Simulation summary

Task: estimate the DFT (r2SCAN) result for SrGa2(SeO3)4 [P-1].
Answer: shear modulus 33.8 GPa, Young modulus 85.7 GPa, Poisson ratio 0.27, D_calc 4.66 g/cc, bulk modulus B 58.7 GPa and universal elastic anisotropy index 0.69

Q: What does r2SCAN+rVV10 give for rhombohedral bismuth [R-3m]?
A: The shear modulus is 17.2 GPa, the Young modulus is 44.3 GPa, the Poisson ratio is 0.29, the D_calc is 9.77 g/cc, the bulk modulus B is 31.6 GPa and the universal elastic anisotropy index is 2.3.
In the lab, it shows a shear modulus of 12 GPa, a Young's modulus of 31.38 GPa, a Poisson's ratio of 0.33 (α-As type), a density of 9.8 g/cm³ (native bismuth) and a bulk modulus of 31.3 GPa (cast).

Task: estimate the r2SCAN+rVV10 result for Cs4CaI6 [R-3c].
Answer: shear modulus 7 GPa and Young modulus 18 GPa

Q: What does DFT (r2SCAN) give for Mg2AlB6 [Pbam]?
A: The shear modulus is 130 GPa, the Young modulus is 311 GPa, the Poisson ratio is 0.19, the D_calc is 2.78 g/cc, the bulk modulus B is 165 GPa and the universal elastic anisotropy index is 1.9.

Q: What does DFT (r2SCAN) give for Y3Pt2Ge3 [Cmcm]?
A: The shear modulus is 62.6 GPa, the Young modulus is 158 GPa, the Poisson ratio is 0.26, the D_calc is 8.90 g/cc, the bulk modulus B is 109 GPa and the universal elastic anisotropy index is 0.03.

Q: What does DFT (r2SCAN) give for K8Cr4UO18(NO3)2 [P-1]?
A: The shear modulus is 13.0 GPa, the Young modulus is 33.5 GPa, the Poisson ratio is 0.29, the D_calc is 3.12 g/cc, the bulk modulus B is 23.8 GPa and the universal elastic anisotropy index is 1.3.

Task: estimate the DFT (r2SCAN) result for CaPt3As [P4/nmm].
Answer: shear modulus 55.1 GPa, Young modulus 146 GPa, Poisson ratio 0.33, D_calc 12.6 g/cc, bulk modulus B 138 GPa and universal elastic anisotropy index 0.22

Task: estimate the r2SCAN+rVV10 result for La3SbSe2 [P-3m1].
Answer: shear modulus 36.3 GPa, Young modulus 92.5 GPa, Poisson ratio 0.27, D_calc 6.37 g/cc, bulk modulus B 68.5 GPa and universal elastic anisotropy index 2.2

Q: What does r2SCAN+rVV10 give for SrAg2F4 [P4/nmm]?
A: The shear modulus is 15 GPa and the Young modulus is 42 GPa.

Q: What does DFT (r2SCAN) give for ordered Ta0.2Nb0.8C [Immm]?
A: The shear modulus is 217 GPa and the Young modulus is 530 GPa.

Q: What does DFT (r2SCAN) give for LaY2Pd2Al7 [R-3m]?
A: The shear modulus is 64.4 GPa, the Young modulus is 158 GPa, the Poisson ratio is 0.23, the D_calc is 5.13 g/cc, the bulk modulus B is 96.3 GPa and the universal elastic anisotropy index is 0.03.

Q: What does DFT (r2SCAN) give for Y2PdGeSi [C2/m]?
A: The shear modulus is 61.7 GPa, the Young modulus is 154 GPa, the Poisson ratio is 0.25, the D_calc is 6.29 g/cc, the bulk modulus B is 103 GPa and the universal elastic anisotropy index is 0.11.

Q: What does DFT (r2SCAN) give for Cs2TiO(P2O7) [P2_12_12_1]?
A: The shear modulus is 16.2 GPa, the Young modulus is 41.0 GPa, the Poisson ratio is 0.27, the D_calc is 3.58 g/cc, the bulk modulus B is 28.3 GPa and the universal elastic anisotropy index is 0.94.

Q: What does r2SCAN+D4 give for Ta2Te3 [C2/m]?
A: The shear modulus is 24 GPa and the Young modulus is 60 GPa.

Q: What does DFT (r2SCAN) give for Ba3InRuIrO9 [P6_3mc]?
A: The shear modulus is 43.9 GPa, the Young modulus is 118 GPa, the Poisson ratio is 0.35, the D_calc is 7.58 g/cc, the bulk modulus B is 128 GPa and the universal elastic anisotropy index is 1.8.

Q: What does r2SCAN+rVV10 give for BiIn2Se4 [Imma]?
A: The shear modulus is 9 GPa and the Young modulus is 26 GPa.